SevenNet-l3i5 (machine-learned potential) predicts that Bi substituting for Sr in rock-salt SrO [Fm-3m] (1 in 16) has a substitution energy E_sub of 4.23 eV.

r2SCAN+D4 gives a Se(Cl) center in rhombohedral Rb2AuCl [R-3m] (substituted fraction x = 1/7) a substitution energy E_sub of 3.32 eV.

r2SCAN+rVV10 gives a Br(Te) center (next to 3 Mo) in hexagonal ordered W0.5Mo0.5Te2 [P-6m2] (substituted fraction x = 1/16) a substitution energy E_sub of 0.24 eV.

GGA-PBEsol predicts that Al substituting for Si in Ti10Ge3Si3 [P-62m] (1 in 6) has a substitution energy E_sub of 1.48 eV.

GGA-PBEsol predicts that a Hg(Zn) center (next to 12 Zn) in cubic TaZn7 [Fm-3m] (substituted fraction x = 1/28) has a substitution energy E_sub of 0.37 eV.

MACE-MPA-0 (machine-learned potential) predicts that a Cd(Ga) center (next to 1 Ga and 3 Te) in a sheet of ordered GaTe0.5S0.5 (substituted fraction x = 1/18) has a substitution energy E_sub of 0.85 eV.

PBEsol+D3(BJ) predicts that a Si(As) center (site 1 of 2) in trigonal ordered InP0.75As0.25 [P3m1] (substituted fraction x = 1/6) (remark: doubtful: it includes the strain energy of another functional's geometry) has a substitution energy E_sub of 1.45 eV.

GGA-PBEsol predicts that a Fe(Mn) center (site 1 of 3) in rhombohedral MnGa [R-3m] (substituted fraction x = 1/13) has a substitution energy E_sub of -0.21 eV.

LDA gives Hg substituting for Bi in GeBi2Te4 [R-3m] (1 in 8) (remark: doubtful: it includes the strain energy of another functional's geometry) a substitution energy E_sub of 0.83 eV.

LDA gives an As(Se) center in trigonal TaPtSe2Te2 [P-3m1] (substituted fraction x = 1/8) (remark: doubtful: it includes the strain energy of another functional's geometry) a substitution energy E_sub of 0.25 eV.

r2SCAN+D3(BJ) gives an As(Ge) center in monoclinic ordered Hf0.5Ti0.5Ge0.25Si1.75 [C2] (substituted fraction x = 1/4) a substitution energy E_sub of -0.47 eV.

r²SCAN predicts that Hg substituting for Ga in Sr3Ga2P4 [C2/c] (1 in 8) has a substitution energy E_sub of 1.85 eV.

GGA-PBEsol gives a P(O) center (4-fold site) in orthorhombic MgCuVO4 [Cmcm] (substituted fraction x = 1/16) a substitution energy E_sub of 5.13 eV.

r²SCAN gives a Lu(Y) center in cubic LaYOs4 [F-43m] (substituted fraction x = 1/4) a substitution energy E_sub of -0.04 eV.

r²SCAN gives a Cr(V) center in cubic VZn7 [Fm-3m] (substituted fraction x = 1/4) (remark: doubtful: the cells may be in different spin or electronic states, so their differences needn't come from the stated change) a substitution energy E_sub of -0.19 eV.

r²SCAN predicts that Al substituting for In (next to 6 Au and 4 Cu) in Au3CuIn2 [P4mm] (1 in 8) has a substitution energy E_sub of -0.44 eV.

r²SCAN gives Bi substituting for Zr in ZrWMo2S8 [P3m1] (1 in 4) (remark: doubtful: it includes the strain energy of another functional's geometry) a substitution energy E_sub of 5.89 eV.

GGA-PBEsol gives Al substituting for Ge in TiGeN2O [Cc] (1 in 6) a substitution energy E_sub of -0.82 eV.

PET-OMat-S (machine-learned potential) gives a S(Br) center in K2PtCl6-type K2RuBr6 (substituted fraction x = 1/24) a substitution energy E_sub of 1.17 eV.

HSE predicts that a Hg(Cd) center in tetragonal NaCdSb [P4/nmm] (substituted fraction x = 1/8) (remark: doubtful: it includes the strain energy of another functional's geometry) has a substitution energy E_sub of 0.44 eV.

GGA-PBEsol gives Ag substituting for Ir in Zr3IrRhAuZn3 [P3] (1 in 6) a substitution energy E_sub of 1.50 eV.

r2SCAN+D3(BJ) gives a Te(Se) center (site 1 of 5) in monoclinic Mg2Cd4SSe5 [Pm] (substituted fraction x = 1/10) (remark: doubtful: it includes the strain energy of another functional's geometry) a substitution energy E_sub of 0.72 eV.

r²SCAN gives Zn substituting for Al (next to 6 Al, 4 Co, 3 Ir and 1 Ni) in IrCo2NiAl4 [R-3m] (1 in 16) (remark: doubtful: it includes the strain energy of another functional's geometry) a substitution energy E_sub of 1.40 eV.

optB86b-vdW predicts that an Ir(Ti) center in L12 TiPt3 [Pm-3m] (substituted fraction x = 1/8) (remark: doubtful: it includes the strain energy of another functional's geometry) has a substitution energy E_sub of 4.15 eV.